First-principles data

* orthorhombic TiPtSi$_2$ (Pmn2$_1$): DFT-PBEsol cell volume V 113.3 Å³, number of atoms in the cell 8
* Tb4PtGa12 (Im-3m): DFT (r2SCAN) unit cell volume 629.3 Å³, number of formula units Z 2